[WC] V3Al (P4/mmm), -2.4% biaxial strain in the (100) plane (remark: without LO-TO splitting): top zone-centre optical mode = 351 cm-1
[r²SCANh] Ti₁₀SiO₂₂ (No. 5) (remark: without LO-TO splitting): top zone-centre optical mode = 1007 cm-1
[PBEsol] V₈Rh (No. 139), +1.2% uniaxial strain along [001]: lowest Γ-point phonon frequency excluding acoustic modes (imaginary reported as negative) = 146.3 cm-1
[PBEsol] chalcopyrite MgSiAs₂, Mn substituting for Si, 1 in 8: substitution energy E_sub = 1.48 eV
[HSE06] orthorhombic inverse perovskite Sr₃SiO, (010)-oriented surface, top layer a half layer of Sr, then O, from the bulk band edges: surface electron affinity (EA) = 1.13 eV
[r²SCAN] Mg₂IrSi₂ (No. 127): imaginary part of the interband dielectric function at 0.5 eV = 7.6, imaginary part of the interband dielectric function at 0.75 eV = 8.0, imaginary part of the interband dielectric function at 1 eV = 6.3, imaginary part of the interband dielectric function at 1.25 eV = 8.5, imaginary part of the interband dielectric function at 1.5 eV = 13, imaginary part of the interband dielectric function at 2 eV = 11
[r²SCAN+rVV10] Al (110) deposited on LaVO₄ (001) (remark: this method failed a lab check: work of separation): work of separation W_sep = 0.870 J/m2
[PBEsol] TiSn₃S₆Se₂ (No. 5), I substituting for Se, 1 in 4: substitution energy E_sub = -0.48 eV
[r²SCAN with HSE06 band edges] NdOCl (P4/nmm), Fe on Nd's site: emission FWHM at 300 K for hole capture in charge state -1 = 0.70 eV
[r²SCAN+rVV10] CdS (No. 186), (101̄0)-oriented surface, top layer a half layer of Cd₂S₂, then CdS, from the bulk band edges: surface ionization energy = 6.46 eV; vs measured: CdS (phase not stated): surface ionisation energy 7.26 eV (photothreshold)
[r²SCAN+U+rVV10] KCoFe2Cl8 (P1): T_Curie = 73 K, mean-field estimate of the ordering temperature = 182 K, Curie-Weiss temperature θ_CW = -134 K, width of the magnon spectrum = 41 meV
[r²SCAN] NiTiSnS3 (P21/m): computed smallest valence-to-conduction band separation at the same k-point = 0.11 eV, computed band gap in the presence of spin-orbit coupling = 0.09 eV